Simulation summary

MnCr₂MoB₄ [Pmm2] was studied in r2SCAN meta-GGA, where its nearest neighbours (B–B) equals 1.79 Å, its nearest neighbours (Cr–B) equals 2.19 Å, its nearest neighbours (Mn–B) equals 2.20 Å and its nearest neighbours (Mo–B) equals 2.24 Å.